{"compound": "TaNbC2", "space_group": "R-3m", "method": "isotropic Eliashberg theory in r2SCAN", "superconducting temperature by isotropic Eliashberg theory [K]": 12.6}
{"compound": "Mo₂Re", "space_group": "P-3m1, No. 164", "system": "spin-orbit: if heavy", "experimental value": "Mo2Re (phase not stated): superconducting temperature 10.8 K", "method": "Eliashberg theory (on r2SCAN's linear response, with PBEsol's spin-orbit correction)", "superconducting temperature by isotropic Eliashberg theory [K]": 13.7, "superconducting temperature by anisotropic Eliashberg theory in r2SCAN, with any correction for spin-orbit coupling [K]": 14.1, "electron-phonon coupling λ": 1.07, "logarithmic mean energy of the phonons that couple in r2SCAN, with any correction for spin-orbit coupling [meV]": 17.5, "Sommerfeld coefficient γ in r2SCAN, with any correction for spin-orbit coupling [mJ/(mol K²)]": 11.86, "London penetration depth without defects in r2SCAN, with any correction for spin-orbit coupling [nm]": 33}
{"compound": "LuIrSi₃", "space_group": "I4mm, No. 107", "system": "spin-orbit: if heavy", "method": "Eliashberg theory (on r2SCAN's linear response, with PBEsol's spin-orbit correction)", "superconducting temperature by isotropic Eliashberg theory [K]": 0.6, "superconducting temperature by anisotropic Eliashberg theory in r2SCAN, with any correction for spin-orbit coupling [K]": 0.6, "electron-phonon coupling λ": 0.44, "logarithmic mean energy of the phonons that couple in r2SCAN, with any correction for spin-orbit coupling [meV]": 17.1, "Sommerfeld coefficient γ in r2SCAN, with any correction for spin-orbit coupling [mJ/(mol K²)]": 3.90, "London penetration depth without defects in r2SCAN, with any correction for spin-orbit coupling [nm]": 58}